DFT results

r2SCAN+D4 predicts that BiTe [P-3m1] has a net magnetic moment μ of 0.00 μ_B/atom. EV93 gives In2TeS4 [I4/m] an average ε_∞ of 6.655 and an isotropically averaged refractive index n(λ → ∞) of 2.580.